First-principles data

With DFT-PBEsol, we obtain for a slab model of the (100) surface of CeCoGeH (roughly 10 Å in thickness, outermost Ce sites occupied by Sm) an average DOS within approximately ±0.2 eV of the Fermi level of 1.603 states/eV per atom, a spin polarization near the Fermi level of 52.82 % and a maximum site-projected spin moment of 5.363 Bohr magnetons.
Calculations on AgAuSn (F-43m) with vdW-DF3-opt1 yield an average DOS within approximately ±0.2 eV of the Fermi level of 0.373 states/eV per atom, a Fermi velocity averaged over the Fermi surface of 10.89 10⁵ m/s, a G_VRH of 5.36 GPa, a polycrystalline Young's modulus (Hill) of 15.75 GPa, a C11 of 90.31 GPa and a C12 of 83.76 GPa.